{"compound": "Sr2PbCl6", "space_group": "P42/mnm", "method": "r2SCAN with spin–orbit coupling", "magnitude of the valence-band spin splitting [meV]": 0.00, "linear spin-splitting coefficient for holes [eV Å]": 0.00, "spin-splitting energy ΔE (CB) [meV]": 0.00, "conduction-band spin-splitting coefficient α [eV Å]": 0.00}